monoclinic Sc<sub>8</sub>C<sub>2</sub>N<sub>3</sub> [C2/m]; r2SCAN; reflectance (λ = 450 nm): 30 %; reflectance (λ = 550 nm): 38 %; reflectance (λ = 633 nm): 40 %; reflectance (λ = 650 nm): 40 %
tetragonal LaCuSi [I4<sub>1</sub>md]; r2SCAN; shear modulus G: 40.3 GPa; modulus of elasticity: 105 GPa; Poisson's coefficient ν: 0.30; crystal density: 5.97 g/cm³; bulk modulus: 85.8 GPa; Ranganathan–Ostoja-Starzewski anisotropy index: 0.03
La6UO12 [R-3], holes; HSE06 with spin–orbit coupling (remark: The holes are so heavy that they may hop rather than move in bands, which the calculation assumes); Seebeck coefficient S at T = 900 K and doping concentration 1e+18 cm⁻³: 852 uV/K; Seebeck coefficient S at T = 900 K and doping concentration 1e+19 cm⁻³: 653 uV/K; Seebeck coefficient S at T = 900 K and doping concentration 1e+20 cm⁻³: 455 uV/K; Seebeck coefficient S at T = 900 K and doping concentration 1e+21 cm⁻³: 253 uV/K
monoclinic Pd<sub>5</sub>S<sub>2</sub> [C2/c], (001)-oriented surface, d<sub>slab</sub> = 13.4 Å; PBEsol; specific surface energy: 1.0 J/m2